Simulation summary

C (C2/m, monoclinic) by r²SCAN → average of the 4 shortest interatomic distances from the C site 1.548 Å